Ba2Y3Si2O8F5 (Pba2); DFT (r2SCAN); powder d_eff: 0.47 pm/V; maximum SHG coefficient d for parallel pump and harmonic polarizations: 0.88 pm/V; Miller's rule coefficient Δ: 0.070 pm/V